According to r2SCAN meta-GGA, In1 Mg1 Rh2 [#225] has a resistivity at 300 K of 3.8 μΩ cm.